{"compound": "a-S0.46As0.29Ge0.15Te0.1", "method": "r2SCAN+rVV10", "remark": "a learned potential made the glass", "harmonic heat capacity (100 K) [J/(g K)]": 0.241, "harmonic heat capacity (150 K) [J/(g K)]": 0.304, "harmonic heat capacity (200 K) [J/(g K)]": 0.342, "harmonic heat capacity (250 K) [J/(g K)]": 0.364, "harmonic heat capacity (300 K) [J/(g K)]": 0.378, "harmonic heat capacity (400 K) [J/(g K)]": 0.393}